{"compound": "rhombohedral In2Al5As4Sb3", "space_group": "R3m", "system": "on the lattice of Ga2Al5As4Sb3", "method": "DFT-r2SCAN", "calculated electronic band gap [eV]": 0.27}
{"compound": "non-crystalline Ta0.43Zr0.43Y0.14O2.145", "method": "r²SCAN+rVV10", "remark": "a learned potential made the glass", "ρ [g/cc]": 6.64}
{"compound": "cubic ordered InAs0.25P0.75", "space_group": "P-43m", "method": "r²SCAN+rVV10", "mean linear expansion coefficient α at 1000 K [ppm/K]": 5.4, "mean linear expansion coefficient α at 1300 K [ppm/K]": 5.4}
{"compound": "Pd4AgP", "space_group": "C2/c", "method": "DFT-r2SCAN", "principal component of the electric field gradient at the silver site [×10²¹ V/m²]": 1.59, "electric field gradient asymmetry η at the silver nucleus": 0.66, "principal component of the electric field gradient at the phosphorus site [×10²¹ V/m²]": 2.22, "electric field gradient asymmetry η at the phosphorus nucleus": 0.70}
{"compound": "ZrNb2C2", "space_group": "Immm", "method": "DFT-r2SCAN", "plasma frequency along the a axis [eV]": 4.9, "Drude plasma frequency along b [eV]": 4.5, "plasma frequency ω_p along c [eV]": 2.6}
{"compound": "orthorhombic Ba3Ge2Sb2", "space_group": "Immm", "method": "r²SCAN+rVV10", "electron occupation of the 5p subshell per barium atom": 6.0, "Ba 5p-band center vs. E_F (occupied states) [eV]": -14.09, "electron occupation of the 4s subshell per germanium atom": 1.7, "Ge 4s-band center vs. E_F (occupied states) [eV]": -7.94, "electron occupation of the 4p subshell per germanium atom": 3.1, "Ge 4p-band center vs. E_F (occupied states) [eV]": -2.61}
{"compound": "trigonal InNpSnCl6", "space_group": "P-31c", "method": "DFT-HSE06", "calculated minimum direct band gap [eV]": 3.46}
{"compound": "tetragonal LaSc2Ga3", "space_group": "P4/mmm", "method": "DFT-r2SCAN", "optical absorption per unit volume of a small spherical particle in water between 400 and 700 nm [μm²/μm³]": 14, "optical absorption per unit volume of a small spherical particle in water between 700 and 1350 nm [μm²/μm³]": 3.8}
{"compound": "ilmenite AgSbO3", "space_group": "R-3", "system": "CB electrons", "method": "HSE06 + SOC", "thermoelectric power at 300 K and a carrier density of 1e+18 cm⁻³ [μV K⁻¹]": -330, "thermoelectric power at 300 K and a carrier density of 1e+19 cm⁻³ [μV K⁻¹]": -149, "thermoelectric power at 300 K and a carrier density of 1e+20 cm⁻³ [μV K⁻¹]": -40}
{"compound": "LaNi3Ga2", "space_group": "P6/mmm", "method": "DFT-r2SCAN", "modulus of rigidity [GPa]": 56.4, "E-modulus [GPa]": 147, "transverse contraction ratio": 0.31, "mass density [g/cc]": 8.08, "bulk modulus under hydrostatic loading [GPa]": 125, "elastic anisotropy (universal index)": 0.06}
{"compound": "brannerite-type ZnV2O6", "system": "Mo dopant on a vanadium site (Mo_V)", "method": "DD-RSH-CAM", "remark": "further charges may be stable", "d_FC (hole capture, initial charge state 0) [eV]": 1.10, "mean energy of the phonons coupled to hole capture by a centre of charge 0 [meV]": 86, "emission linewidth at 300 K for hole capture by the 0 charge state [eV]": 0.75}
{"compound": "tetragonal TlCuBr2F", "space_group": "P4/mmm", "method": "DFT-r2SCAN", "formation energy per atom [eV per atom]": -1.01}
{"compound": "orthorhombic YScO3", "space_group": "Imma", "system": "CB electrons", "method": "HSE06 + SOC", "(S²σ/τ)_max at T = 300 K subject to abs(S) ≥ 100 μV/K [×10¹⁰ W/(m K² s)]": 3.2, "(S²σ/τ)_max at T = 600 K subject to abs(S) ≥ 100 μV/K [×10¹⁰ W/(m K² s)]": 11}
{"compound": "BaInSn", "space_group": "P3m1", "method": "DFT-r2SCAN", "product of resistivity and electron mean free path along the least favourable axis [×10⁻¹⁶ Ω m²]": 29.2}
{"compound": "Au2GaSe3", "space_group": "Cc", "system": "on the lattice of Au2GaTe3", "method": "N12", "calculated electronic band gap [eV]": 0.00}
{"compound": "AgZn8Ga2", "space_group": "C2/m", "method": "DFT-r2SCAN", "unscreened free-carrier plasma energy ħω_p [eV]": 7.84, "smallest principal Drude plasma energy ħω_p [eV]": 5.91, "lowest plasmon energy [eV]": 12.58, "negative of the ratio of the real to the imaginary part of the permittivity at 633 nm": 1.3, "fraction of incident sunlight absorbed by an opaque specimen [%]": 17, "VLT (10 nm film) [%]": 14}
{"compound": "monoclinic Ba2ZnHg3Al2Ge2", "space_group": "C2", "method": "PET-OMat-S (machine-learned potential)", "formation energy per atom [eV per atom]": -0.33}
{"compound": "tetragonal La2ScRh3Sb4", "space_group": "P-4m2", "method": "DFT-r2SCAN", "CIELAB lightness L*": 72, "colour parameter a*": -2, "b* coordinate in CIELAB colour space": 2, "metric chroma C*_ab": 3}
{"compound": "tetragonal CoPd3S4", "space_group": "P42/m", "method": "DFT-PBEsol", "net spin moment [μ_B/atom]": 0.12}
{"compound": "tetragonal ordered Mg0.2Zn0.8S", "space_group": "I-4", "method": "r²SCAN+rVV10", "modulus of rigidity [GPa]": 31, "E-modulus [GPa]": 82}
{"compound": "Fe5Sn", "space_group": "P-3m1", "system": "(10-10) surface, 7.1 Å film", "method": "DFT-HSE06", "net spin moment [μ_B/atom]": 2.47}
{"compound": "tetragonal Ti4MoIr5", "space_group": "P4/mmm", "system": "(1 1 0) surface plane, 6.1 Å film", "method": "DFT-r2SCAN", "work function φ [eV]": 4.46}
{"compound": "YZrGe4", "space_group": "Amm2", "method": "DFT-r2SCAN", "imaginary dielectric function ε_2 (interband only) at 3 eV": 17, "imaginary dielectric function ε_2 (interband only) at 5 eV": 12}
{"compound": "rhombohedral Co3GaAl3", "space_group": "R-3m", "system": "isolated Cu impurity", "method": "DFT-r2SCAN", "remark": "it replaces Co", "E_sol at the solubility limit [eV]": 0.11, "volume difference relative to the pure host [Å³ per solute atom]": 3.9}